{"formula": "monoclinic SnHfCa2N4 (31-1)", "sg": "P2/m, monoclinic", "case": "outermost layer N (out of SnHfCa2N4), subsurface Ca2HfSnN3 (out of SnHfCa2N4) and SnHfCa2N4", "xc": "r2SCAN meta-GGA", "surface energy per unit area [J m-2]": 1.66}